Crystal  Symmetry  Theory  Remark  Result
Sc2NiPdSb2  Pm  r2SCAN  -  volume of the conventional unit cell (24 atoms) 480.2 Å³
HoS  Fm-3m  PET-OMat-S (machine-learned potential)  -  volume of the conventional unit cell (8 atoms) 165.2 Å³
AlSi2C2N  P63mc  r2SCAN  -  volume of the conventional unit cell 124.6 Å³; number of formula units Z 2
C3H9N9O2  P21  r2SCAN+rVV10  -  volume of the conventional unit cell (Z = 2) 394.2 Å³; volume per atom 8.570 Å³
Ca3Rh2Zn3  Cmcm  r2SCAN  -  volume of the conventional unit cell 673.6 Å³; number of formula units Z 4
ZrPt5Cu2  I4/mmm  LDA  -  volume of the conventional unit cell (16 atoms) 228.6 Å³
Ag2CdVTe4  I-42m  PBEsol  -  volume of the conventional unit cell (16 atoms) 487.8 Å³
Ga2Al3P2As3  Cm  PET-OMat-S (machine-learned potential)  -  volume of the conventional unit cell 449.3 Å³; number of formula units Z 2
La3MgO  Pm-3m  r2SCAN+rVV10  -  volume of the conventional unit cell (Z = 1) 133.1 Å³
Li2MgBi  F-43m  r2SCAN  -  volume of the conventional unit cell (16 atoms) 355.5 Å³
LiTiO(BO3)  P3c1  r2SCAN  -  volume of the conventional unit cell 160.9 Å³; number of atoms in the cell 14
Fe2Mo  P63/mmc  r2SCAN  doubtful  volume of the conventional unit cell 156.5 Å³; number of formula units Z 4
LaScNb2O8  I-4  r2SCAN  -  volume of the conventional unit cell 300.1 Å³; number of formula units Z 2; volume per atom 12.50 Å³
Te2SbAsI2  Pm  r2SCAN+D3(BJ)  -  volume of the conventional unit cell 211.0 Å³; number of atoms in the cell 6
Cd2Zn2S3Te  P3m1  PET-OMat-S (machine-learned potential)  -  volume of the conventional unit cell (8 atoms) 202.4 Å³; volume per atom 25.30 Å³
Cr5FeIr2N2  I4/mmm  PBEsol  -  volume of the conventional unit cell (Z = 2) 212.8 Å³
Rb2Zn2AsSb  P-6m2  PET-OMat-S (machine-learned potential)  -  volume of the conventional unit cell 193.8 Å³; number of atoms in the cell 6
SrLaNiRuO6  Pc  r2SCAN+rVV10  -  volume of the conventional unit cell (Z = 2) 239.2 Å³
Mo2Ag2NiAl3  P4mm  HSE06  -  volume of the conventional unit cell (Z = 1) 120.6 Å³
umangite (Cu3Se2)  -  r2SCAN  -  volume of the conventional unit cell (10 atoms) 173.4 Å³
SrCa3Rh  Pm-3m  r2SCAN+rVV10  -  volume of the conventional unit cell 180.1 Å³; number of formula units Z 1
Cu4Sn2Te5S  Cm  MACE-MPA-0 (machine-learned potential)  -  volume of the conventional unit cell 673.1 Å³; number of atoms in the cell 24
Rb2ReF6  P-3m1  r2SCAN  -  volume of the conventional unit cell (Z = 1) 148.4 Å³
LiTaSe2  P-6m2  r2SCAN  -  volume of the conventional unit cell 74.49 Å³; number of formula units Z 1
NaAg3Sr2S4  Cm  PET-OMat-S (machine-learned potential)  -  volume of the conventional unit cell (Z = 2) 462.6 Å³; volume per atom 23.13 Å³
MoGeHf  I4mm  PBE  -  volume of the conventional unit cell 105.3 Å³; number of formula units Z 2
Sr2CuN2  I4/mmm  r2SCAN  -  volume of the conventional unit cell (Z = 2) 182.7 Å³
Zn3Cd2HgS6  P1  r2SCAN  -  volume of the conventional unit cell (Z = 1) 268.8 Å³
rock-salt TaC  Fm-3m  PBEsol  -  volume of the conventional unit cell (8 atoms) 87.73 Å³; volume per atom 10.97 Å³
Cu3TaSe2S2  Cmm2  HSEsol  -  volume of the conventional unit cell 344.6 Å³; number of atoms in the cell 16
GaAlP2  C2/m  PBEsol  -  volume of the conventional unit cell 329.0 Å³; number of formula units Z 4; volume per atom 20.56 Å³
Sr2SnC3  Pmmm  r2SCAN+rVV10  -  volume of the conventional unit cell (Z = 1) 123.7 Å³; volume per atom 20.62 Å³